Calculated properties

formula	symmetry	theory	result
Mg$_{3}$Cu$_{2}$O$_{5}$ (magnesium copper oxide)	R-3m	DFT-PBEsol	unit cell volume (hexagonal axes) 280.2 Å³; number of formula units Z 3
CeNi$_{2}$Al$_{3}$ intermetallic	P6/mmm	DFT-PBE	unit cell volume 98.04 Å³; number of formula units Z 1; volume per atom 16.34 Å³
VNbTiHfO$_{8}$	Cm	DFT-PBE	unit cell volume 306.0 Å³; number of formula units Z 2
Cs$_{2}$HfTe$_{3}$ (cesium hafnium telluride)	Cmcm	r2SCAN+rVV10	unit cell volume 1051 Å³; number of atoms in the cell 24